Simulation summary

Pt7Co5 (Cm, no. 8) by r2SCAN → net magnetic moment 12.59 μB/formula unit
La3ScSe6 (R-3) by r²SCAN+rVV10 → net magnetic moment 0.00 μB/formula unit
SnK4Sb2F14 (P-1, no. 2) by r2SCAN → net magnetic moment 0.00 μB/formula unit
ScBi3S6 (R-3, no. 148) by r²SCAN+rVV10 → net magnetic moment 0.00 μB/formula unit
PdPtFeTa (I-4m2, no. 119) by LDA (remark: another spin order may be lower) → net magnetic moment 1.61 μB/formula unit
CdRb2F4 (I4/mmm, no. 139) by r²SCAN+rVV10 → net magnetic moment 0.00 μB/formula unit
wurtzite GaSb (P63mc) by r2SCAN → net magnetic moment 0.00 μB/formula unit
Ga2Mg (P-62m, no. 189) by PBEsol → net magnetic moment 0.00 μB/formula unit
Mn5Sr5O13 (P4/m, no. 83) by r²SCAN+U → net magnetic moment 0.00 μB/formula unit
VHf3O8 (Pmmm, no. 47) by rSCAN (remark: another spin order may be lower) → net magnetic moment 1.00 μB/formula unit
diiron phosphide (P-62m, no. 189) by PBEsol (remark: in its own antiferromagnetic order) → net magnetic moment 0.00 μB/formula unit
FeBaSeO6 (P312, no. 149) by PBE0 (remark: another spin order may be lower) → net magnetic moment 2.00 μB/formula unit
NiPtFeMn (Pmmm, no. 47) by PBEsol (remark: another spin order may be lower) → net magnetic moment 7.22 μB/formula unit
Al3Ru4B2 (P4/mmm, no. 123) by r2SCAN → net magnetic moment 0.00 μB/formula unit
FeLaF6 (Fm-3m, no. 225) by HSE06 (remark: other calculations of this phase find no net moment) → net magnetic moment 5.00 μB/formula unit
AgYSrTe3 (Pnma, no. 62) by r²SCAN+rVV10 → net magnetic moment 0.00 μB/formula unit
AlNi3Er3Si2 (Amm2, no. 38) by r2SCAN (remark: 4f moments left out) → net magnetic moment 0.00 μB/formula unit
CrMn7Si16O40 (P1, no. 1) by r²SCAN+U (remark: the magnetic order is undecided) → net magnetic moment 9.00 μB/formula unit
GdY2PdPt2In3 (Amm2) by r2SCAN → net magnetic moment 0.00 μB/formula unit
copper aluminate (I41/amd, no. 141) by r²SCAN+U → net magnetic moment 0.00 μB/formula unit
CoAg2Ca2O2S2 (I4/mmm, no. 139) by PBEsol (remark: another spin order may be lower) → net magnetic moment 1.92 μB/formula unit
MnTe2 (P-3m1) by PBEsol+SOC → net magnetic moment 3.13 μB/formula unit
Cu2LaSb2 (P4/nmm, no. 129) by r²SCAN+rVV10 → net magnetic moment 0.00 μB/formula unit
NpLi2O3 (Cmmm, no. 65) by r²SCAN+U → net magnetic moment 0.00 μB/formula unit